Computed values

K2Sc2Bi2Se (space group I4/mmm), Sb substituting for Se, 1 in 5
functional: r²SCAN+D3(BJ)
density of states within about 0.4 eV of the Fermi energy: 0.252 states/eV per atom

Ag3FeF7 (space group Cmmm, #65), Br on the F site (Br_F) (2-fold site), dopant: Br, 3.57%
functional: GGA-PBEsol
remark: not the ground state
density of states within about 0.4 eV of the Fermi energy: 0.561 states/eV per atom
DOS spin polarization near EF: 16.25 %
total magnetization of the cell: 16.08 Bohr magnetons
maximum local spin moment: 3.914 Bohr magnetons

Cd2Au2ScY (space group P4/mmm, #123), superlattice period 1 + 1
functional: DFT-LDA
density of states within about 0.4 eV of the Fermi energy: 0.483 states/eV per atom

SrIr2In9 (space group P6/mmm), +2.4% biaxial strain in the (11-20) plane, other dimensions held
functional: r²SCAN
density of states within about 0.4 eV of the Fermi energy: 0.277 states/eV per atom
E(ε) − E(0): 12.08 meV/atom
avg. in-plane stress (+ = tension): 3.124 GPa

Al3N2P (space group P3m1)
functional: DFT-LDA
density of states within about 0.4 eV of the Fermi energy: 0.063 states/eV per atom

Ge3La2S6 (space group R3m, #160)
functional: HSE
density of states within about 0.4 eV of the Fermi energy: 0.214 states/eV per atom

Zn3PtCuMg (space group Amm2, #38)
functional: DFT-LDA
density of states within about 0.4 eV of the Fermi energy: 0.347 states/eV per atom

CdZnSb2P2 (space group Pm, #6), superlattice period 1 + 1
functional: AM05
density of states within about 0.4 eV of the Fermi energy: 0.340 states/eV per atom